Simulation summary

| Crystal | Space group | Functional | Remark | Result |
|---|---|---|---|---|
| ordered GeS₀.₅Se₀.₅ | No. 31 | DFT (LDA) | doubtful: it relaxed to a cell whose proportions differ from the given one's by over 8% | volume of the unit cell (8 atoms) 167.0 Å³ |
| ordered Sn₀.₅Si₀.₅C | No. 160 | DFT-PBEsol | - | volume of the unit cell (hexagonal axes, 12 atoms) 156.6 Å³ |